Co3RuSi4 in No. 146 by DFT-PBE (remark: other calculations of this phase find no net moment) => magnetic moment per formula unit 0.93 μB